Calculated properties

r2SCAN predicts that MnRhIr2 (P4/mmm) has an elastic stiffness constant C11 of 413 GPa, an elastic stiffness constant C12 of 199 GPa, an elastic stiffness constant C13 of 196 GPa, an elastic stiffness constant C33 of 375 GPa, an elastic stiffness constant C44 of 191 GPa and an elastic stiffness constant C66 of 182 GPa.

r²SCAN+rVV10 gives YB (R-3m) an elastic stiffness constant C11 of 204 GPa, an elastic stiffness constant C12 of 38.5 GPa, an elastic stiffness constant C13 of 35.5 GPa, an elastic stiffness constant C33 of 140 GPa, an elastic stiffness constant C44 of 6.9 GPa and an elastic stiffness constant C14 of -8.6 GPa.

r²SCAN+rVV10 gives CrMo2Se2S4 (R3m) an elastic stiffness constant C11 of 193 GPa, an elastic stiffness constant C12 of 54.2 GPa, an elastic stiffness constant C13 of 10.7 GPa, an elastic stiffness constant C33 of 45.5 GPa, an elastic stiffness constant C44 of 13.2 GPa and an elastic stiffness constant C14 of 1.2 GPa.

r2SCAN predicts that Li2Ca3N6 (Pmma) has an elastic stiffness constant C44 of 50.1 GPa, an elastic stiffness constant C55 of 32.0 GPa and an elastic stiffness constant C66 of 29.4 GPa.

r2SCAN gives Nb6VAu (Cmmm) an elastic stiffness constant C11 of 244 GPa, an elastic stiffness constant C12 of 133 GPa, an elastic stiffness constant C13 of 148 GPa, an elastic stiffness constant C22 of 247 GPa, an elastic stiffness constant C23 of 148 GPa and an elastic stiffness constant C33 of 242 GPa.

r2SCAN predicts that Rb5Co2O4 (P-1) has an elastic stiffness constant C11 of 43.5 GPa, an elastic stiffness constant C12 of 25.6 GPa, an elastic stiffness constant C13 of 27.6 GPa, an elastic stiffness constant C22 of 47.3 GPa, an elastic stiffness constant C23 of 14.0 GPa and an elastic stiffness constant C33 of 36.9 GPa.

r2SCAN gives CuNiMnS4 (Imma) an elastic stiffness constant C44 of 50.9 GPa, an elastic stiffness constant C55 of 47.9 GPa and an elastic stiffness constant C66 of 33.0 GPa.

r2SCAN predicts that Sc5TiIn6 (Immm) has an elastic stiffness constant C11 of 130 GPa, an elastic stiffness constant C12 of 56.3 GPa, an elastic stiffness constant C13 of 35.2 GPa, an elastic stiffness constant C22 of 120 GPa, an elastic stiffness constant C23 of 55.0 GPa and an elastic stiffness constant C33 of 130 GPa.

r2SCAN gives BaIn4 (P-1) an elastic stiffness constant C44 of 25.2 GPa, an elastic stiffness constant C55 of 25.7 GPa, an elastic stiffness constant C14 of 1.9 GPa, an elastic stiffness constant C15 of -0.2 GPa and an elastic stiffness constant C24 of 1.8 GPa.

r2SCAN predicts that LaRuIn2 (Cmcm) has an elastic stiffness constant C44 of 51.8 GPa, an elastic stiffness constant C55 of 63.8 GPa and an elastic stiffness constant C66 of 6.6 GPa.

r²SCAN+rVV10 predicts that CsEuPSe4 (P21/m) has an elastic stiffness constant C46 of -4.7 GPa.

r2SCAN gives RuZn6 (Fm-3m) an elastic stiffness constant C11 of 160 GPa, an elastic stiffness constant C12 of 101 GPa and an elastic stiffness constant C44 of 82.5 GPa.

r2SCAN predicts that CrGe (P213) has an elastic stiffness constant C11 of 175 GPa, an elastic stiffness constant C12 of 24.5 GPa and an elastic stiffness constant C44 of 67.6 GPa.

r2SCAN predicts that ScZr2B6 (P6/mmm) has an elastic stiffness constant C11 of 563 GPa, an elastic stiffness constant C12 of 48.7 GPa, an elastic stiffness constant C13 of 100 GPa, an elastic stiffness constant C33 of 434 GPa and an elastic stiffness constant C44 of 239 GPa.

r2SCAN gives γ-Au5Zn8 an elastic stiffness constant C11 of 186 GPa, an elastic stiffness constant C12 of 95.7 GPa and an elastic stiffness constant C44 of 48.0 GPa.

r²SCAN+rVV10 gives SrCa5Se6 (C2/m) an elastic stiffness constant C44 of 43.2 GPa, an elastic stiffness constant C55 of 43.4 GPa, an elastic stiffness constant C66 of 35.6 GPa, an elastic stiffness constant C15 of -10.8 GPa, an elastic stiffness constant C25 of 10.7 GPa and an elastic stiffness constant C35 of -0.1 GPa.

r2SCAN gives Fe8Co2Ge (C2/m) an elastic stiffness constant C46 of 5.9 GPa.

r2SCAN gives La6Ge2RuS14 (P3) an elastic stiffness constant C15 of -0.4 GPa.

r2SCAN predicts that Zr5RhCu4 (P4/mmm) has an elastic stiffness constant C11 of 170 GPa, an elastic stiffness constant C12 of 123 GPa, an elastic stiffness constant C13 of 111 GPa, an elastic stiffness constant C33 of 172 GPa, an elastic stiffness constant C44 of 42.7 GPa and an elastic stiffness constant C66 of 52.5 GPa.

r2SCAN gives Na3P3O6N3H3·H2O (C2) an elastic stiffness constant C11 of 75.7 GPa, an elastic stiffness constant C12 of 25.4 GPa, an elastic stiffness constant C13 of 21.6 GPa, an elastic stiffness constant C22 of 63.7 GPa, an elastic stiffness constant C23 of 25.3 GPa and an elastic stiffness constant C33 of 81.6 GPa.

r²SCAN+rVV10 gives hydrazine bisborane (Pc) an elastic stiffness constant C11 of 37.2 GPa, an elastic stiffness constant C12 of 13.4 GPa, an elastic stiffness constant C13 of 20.4 GPa, an elastic stiffness constant C22 of 24.8 GPa, an elastic stiffness constant C23 of 5.7 GPa and an elastic stiffness constant C33 of 31.5 GPa.

r²SCAN+U predicts that Na10Co4O9 (P-1) has an elastic stiffness constant C45 of 4.2 GPa, an elastic stiffness constant C46 of -2.3 GPa and an elastic stiffness constant C56 of -1.2 GPa.

r²SCAN+U predicts that YMn2O5 (Pbam) has an elastic stiffness constant C11 of 207 GPa, an elastic stiffness constant C12 of 111 GPa, an elastic stiffness constant C13 of 120 GPa, an elastic stiffness constant C22 of 367 GPa, an elastic stiffness constant C23 of 118 GPa and an elastic stiffness constant C33 of 366 GPa.

r2SCAN predicts that Mn2RhSe4 (Cm) has an elastic stiffness constant C11 of 80.4 GPa, an elastic stiffness constant C12 of 38.0 GPa, an elastic stiffness constant C13 of 38.8 GPa, an elastic stiffness constant C22 of 117 GPa, an elastic stiffness constant C23 of 48.6 GPa and an elastic stiffness constant C33 of 96.9 GPa.